Calculated properties

Formula & Symmetry & Method & Distance to the convex hull [meV/atom] & Total density of states (TDOS) at E$_{F}$ [per eV per atom] & Bare Sommerfeld coefficient [mJ/(mol K²)] & Density [g/cm^3] \\
\hline
CeBi2O4Te & P4/mmm & r2SCAN+U & 19 & 0.32 & 6.08 & 8.72 \\